Calculated properties

| Compound | Space group | Method | Conventional cell volume [Å³] | Number of formula units Z |
|---|---|---|---|---|
| Sn$_4$Ge$_{10}$SiC | P1, triclinic | LDA | 374.9 | 1 |